First-principles data

formula  symmetry  theory  result
Ag2ZnGa5  No. 12  DFT-r2SCAN  unscreened Drude plasma frequency ħω_p 8.29 eV; lowest unscreened intraband plasma energy over electric-field directions 7.66 eV; lowest plasmon energy 12.72 eV; negative of the ratio of the real to the imaginary part of the permittivity at 633 nm 1.2; solar absorptance at zero transmittance 17 %; visible transmittance T_vis at a film thickness of 10 nm 12 %
MgFe2NiC  No. 123  DFT-r2SCAN  unscreened Drude plasma frequency ħω_p 2.80 eV; lowest plasmon energy 15.93 eV; negative of the ratio of the real to the imaginary part of the permittivity at 633 nm 0.08; solar absorptance at zero transmittance 48 %; visible transmittance T_vis at a film thickness of 10 nm 39 %; average interband dielectric loss factor ε″ over the 800–2500 nm band 32
Ba2Ag2In  No. 12  DFT-r2SCAN  unscreened Drude plasma frequency ħω_p 2.51 eV; lowest unscreened intraband plasma energy over electric-field directions 1.87 eV; lowest plasmon energy 7.51 eV; negative of the ratio of the real to the imaginary part of the permittivity at 633 nm 0.33; solar absorptance at zero transmittance 42 %; visible transmittance T_vis at a film thickness of 10 nm 34 %
Sc6CO3N2  No. 12  DFT-r2SCAN  unscreened Drude plasma frequency ħω_p 5.06 eV; lowest unscreened intraband plasma energy over electric-field directions 4.78 eV; lowest plasmon energy 1.97 eV; transparency bandwidth above the plasmon resonance 0.63 eV; negative of the ratio of the real to the imaginary part of the permittivity at 633 nm 0.07; solar absorptance at zero transmittance 46 %
Nb2RuIr  No. 123  DFT-r2SCAN  unscreened Drude plasma frequency ħω_p 7.42 eV; lowest plasmon energy 12.81 eV; solar absorptance at zero transmittance 35 %; visible transmittance T_vis at a film thickness of 10 nm 11 %; width of the hyperbolic frequency range 0.00 eV; average interband dielectric loss factor ε″ over the 800–2500 nm band 15
MgPd2Al2  No. 164  DFT-r2SCAN  unscreened Drude plasma frequency ħω_p 6.72 eV; lowest plasmon energy 15.64 eV; negative of the ratio of the real to the imaginary part of the permittivity at 633 nm 0.74; solar absorptance at zero transmittance 33 %; visible transmittance T_vis at a film thickness of 10 nm 47 %; width of the hyperbolic frequency range 0.00 eV
TiRhPdGa  No. 119  DFT-r2SCAN  unscreened Drude plasma frequency ħω_p 2.13 eV; lowest unscreened intraband plasma energy over electric-field directions 1.69 eV; lowest plasmon energy 13.33 eV; solar absorptance at zero transmittance 46 %; visible transmittance T_vis at a film thickness of 10 nm 18 %; width of the hyperbolic frequency range 0.00 eV
AuAsSe  No. 8  r2SCAN+rVV10  unscreened Drude plasma frequency ħω_p 2.86 eV; lowest unscreened intraband plasma energy over electric-field directions 1.70 eV; lowest plasmon energy 11.74 eV; interband absorption edge 0.48 eV; solar absorptance at zero transmittance 51 %; visible transmittance T_vis at a film thickness of 10 nm 29 %
CrPd5Au2  No. 139  DFT-r2SCAN  unscreened Drude plasma frequency ħω_p 5.39 eV; lowest unscreened intraband plasma energy over electric-field directions 5.18 eV; negative of the ratio of the real to the imaginary part of the permittivity at 633 nm 0.62; solar absorptance at zero transmittance 32 %; visible transmittance T_vis at a film thickness of 10 nm 30 %; width of the hyperbolic frequency range 0.00 eV
Mg2Ag9Zn  P4/mmm  DFT-r2SCAN  unscreened Drude plasma frequency ħω_p 8.41 eV; lowest unscreened intraband plasma energy over electric-field directions 8.32 eV; lowest plasmon energy 7.32 eV; negative of the ratio of the real to the imaginary part of the permittivity at 633 nm 9.0; solar absorptance at zero transmittance 13 %; visible transmittance T_vis at a film thickness of 10 nm 59 %
Sc4Rh5Cu  No. 123  DFT-r2SCAN  unscreened Drude plasma frequency ħω_p 4.39 eV; lowest unscreened intraband plasma energy over electric-field directions 4.14 eV; lowest plasmon energy 10.70 eV; negative of the ratio of the real to the imaginary part of the permittivity at 633 nm 0.30; solar absorptance at zero transmittance 41 %; visible transmittance T_vis at a film thickness of 10 nm 37 %
RhPd2Al3  P-3m1  DFT-r2SCAN  unscreened Drude plasma frequency ħω_p 6.80 eV; lowest plasmon energy 19.05 eV; negative of the ratio of the real to the imaginary part of the permittivity at 633 nm 0.89; solar absorptance at zero transmittance 33 %; visible transmittance T_vis at a film thickness of 10 nm 57 %; width of the hyperbolic frequency range 0.00 eV
LiLaPdGe2  No. 119  DFT-r2SCAN  unscreened Drude plasma frequency ħω_p 4.69 eV; lowest unscreened intraband plasma energy over electric-field directions 4.27 eV; lowest plasmon energy 13.99 eV; solar absorptance at zero transmittance 48 %; visible transmittance T_vis at a film thickness of 10 nm 35 %; width of the hyperbolic frequency range 0.00 eV
GaSn  No. 59  DFT-r2SCAN  unscreened Drude plasma frequency ħω_p 8.61 eV; lowest unscreened intraband plasma energy over electric-field directions 5.44 eV; lowest plasmon energy 13.40 eV; negative of the ratio of the real to the imaginary part of the permittivity at 633 nm 1.0; solar absorptance at zero transmittance 18 %; visible transmittance T_vis at a film thickness of 10 nm 8 %
Mg3InSn  No. 11  DFT-r2SCAN  unscreened Drude plasma frequency ħω_p 5.93 eV; lowest unscreened intraband plasma energy over electric-field directions 4.57 eV; lowest plasmon energy 11.93 eV; negative of the ratio of the real to the imaginary part of the permittivity at 633 nm 1.4; solar absorptance at zero transmittance 18 %; visible transmittance T_vis at a film thickness of 10 nm 14 %
LaMn4P12  Im-3  DFT-r2SCAN  unscreened Drude plasma frequency ħω_p 1.52 eV; lowest plasmon energy 21.46 eV; solar absorptance at zero transmittance 56 %; visible transmittance T_vis at a film thickness of 10 nm 24 %; average interband dielectric loss factor ε″ over the 800–2500 nm band 16
MgRuRhSn  F-43m  DFT-r2SCAN  unscreened Drude plasma frequency ħω_p 5.59 eV; lowest plasmon energy 18.05 eV; solar absorptance at zero transmittance 46 %; visible transmittance T_vis at a film thickness of 10 nm 29 %; average interband dielectric loss factor ε″ over the 800–2500 nm band 11
LaCoRuO6  No. 149  r2SCAN+U  unscreened Drude plasma frequency ħω_p 1.23 eV; solar absorptance at zero transmittance 76 %; visible transmittance T_vis at a film thickness of 10 nm 64 %; width of the hyperbolic frequency range 0.00 eV; average interband dielectric loss factor ε″ over the 800–2500 nm band 2.4
Ag3Al4  No. 166  DFT-r2SCAN  unscreened Drude plasma frequency ħω_p 7.24 eV; lowest unscreened intraband plasma energy over electric-field directions 5.85 eV; lowest plasmon energy 11.44 eV; negative of the ratio of the real to the imaginary part of the permittivity at 633 nm 0.94; solar absorptance at zero transmittance 20 %; visible transmittance T_vis at a film thickness of 10 nm 13 %
HoCuPb  No. 186  DFT-r2SCAN  unscreened Drude plasma frequency ħω_p 2.09 eV; lowest unscreened intraband plasma energy over electric-field directions 1.41 eV; lowest plasmon energy 13.41 eV; solar absorptance at zero transmittance 49 %; visible transmittance T_vis at a film thickness of 10 nm 16 %; width of the hyperbolic frequency range 0.00 eV
Fe3Ni  I4/mmm  DFT-r2SCAN  unscreened Drude plasma frequency ħω_p 6.55 eV; lowest unscreened intraband plasma energy over electric-field directions 6.50 eV; lowest plasmon energy 12.02 eV; negative of the ratio of the real to the imaginary part of the permittivity at 633 nm 0.30; solar absorptance at zero transmittance 34 %; visible transmittance T_vis at a film thickness of 10 nm 23 %
Ag4Ge2Te5  No. 166  r2SCAN+rVV10  unscreened Drude plasma frequency ħω_p 2.54 eV; lowest unscreened intraband plasma energy over electric-field directions 1.37 eV; lowest plasmon energy 4.56 eV; transparency bandwidth above the plasmon resonance 0.00 eV; solar absorptance at zero transmittance 46 %; visible transmittance T_vis at a film thickness of 10 nm 16 %
CaNiP2  I-4m2  DFT-r2SCAN  unscreened Drude plasma frequency ħω_p 5.01 eV; lowest unscreened intraband plasma energy over electric-field directions 4.50 eV; lowest plasmon energy 4.28 eV; transparency bandwidth above the plasmon resonance 0.00 eV; negative of the ratio of the real to the imaginary part of the permittivity at 633 nm 0.26; solar absorptance at zero transmittance 48 %
TiRhIrIn  No. 119  DFT-r2SCAN  unscreened Drude plasma frequency ħω_p 4.63 eV; lowest unscreened intraband plasma energy over electric-field directions 1.90 eV; lowest plasmon energy 13.03 eV; solar absorptance at zero transmittance 43 %; visible transmittance T_vis at a film thickness of 10 nm 16 %; width of the hyperbolic frequency range 1.02 eV
NiPd3Zn4  No. 139  DFT-r2SCAN  unscreened Drude plasma frequency ħω_p 6.77 eV; lowest unscreened intraband plasma energy over electric-field directions 5.51 eV; lowest plasmon energy 12.24 eV; negative of the ratio of the real to the imaginary part of the permittivity at 633 nm 0.51; solar absorptance at zero transmittance 33 %; visible transmittance T_vis at a film thickness of 10 nm 33 %
Y2Ir2Al  No. 71  DFT-r2SCAN  unscreened Drude plasma frequency ħω_p 3.54 eV; lowest unscreened intraband plasma energy over electric-field directions 2.43 eV; lowest plasmon energy 13.25 eV; solar absorptance at zero transmittance 46 %; visible transmittance T_vis at a film thickness of 10 nm 37 %; width of the hyperbolic frequency range 0.00 eV
LaSc2Ag  No. 99  DFT-r2SCAN  unscreened Drude plasma frequency ħω_p 2.89 eV; lowest unscreened intraband plasma energy over electric-field directions 1.70 eV; lowest plasmon energy 11.39 eV; negative of the ratio of the real to the imaginary part of the permittivity at 633 nm 0.37; solar absorptance at zero transmittance 38 %; visible transmittance T_vis at a film thickness of 10 nm 29 %
Ca3AgAu4  No. 123  DFT-r2SCAN  unscreened Drude plasma frequency ħω_p 5.40 eV; lowest unscreened intraband plasma energy over electric-field directions 5.33 eV; lowest plasmon energy 10.83 eV; negative of the ratio of the real to the imaginary part of the permittivity at 633 nm 0.58; solar absorptance at zero transmittance 31 %; visible transmittance T_vis at a film thickness of 10 nm 36 %
Mg2Pd3Pt  No. 65  DFT-r2SCAN  unscreened Drude plasma frequency ħω_p 5.15 eV; lowest unscreened intraband plasma energy over electric-field directions 4.32 eV; negative of the ratio of the real to the imaginary part of the permittivity at 633 nm 0.32; solar absorptance at zero transmittance 35 %; visible transmittance T_vis at a film thickness of 10 nm 24 %; width of the hyperbolic frequency range 0.00 eV
Zr5Ru4Al  No. 123  DFT-r2SCAN  unscreened Drude plasma frequency ħω_p 2.53 eV; lowest unscreened intraband plasma energy over electric-field directions 1.82 eV; lowest plasmon energy 13.94 eV; solar absorptance at zero transmittance 43 %; visible transmittance T_vis at a film thickness of 10 nm 19 %; width of the hyperbolic frequency range 0.00 eV
PdCu2Zn2  No. 71  DFT-r2SCAN  unscreened Drude plasma frequency ħω_p 7.52 eV; lowest unscreened intraband plasma energy over electric-field directions 6.43 eV; lowest plasmon energy 13.77 eV; negative of the ratio of the real to the imaginary part of the permittivity at 633 nm 1.4; solar absorptance at zero transmittance 26 %; visible transmittance T_vis at a film thickness of 10 nm 42 %
La2Pd4CuGe3  No. 115  DFT-r2SCAN  unscreened Drude plasma frequency ħω_p 4.22 eV; lowest unscreened intraband plasma energy over electric-field directions 3.46 eV; lowest plasmon energy 12.91 eV; negative of the ratio of the real to the imaginary part of the permittivity at 633 nm 0.12; solar absorptance at zero transmittance 42 %; visible transmittance T_vis at a film thickness of 10 nm 34 %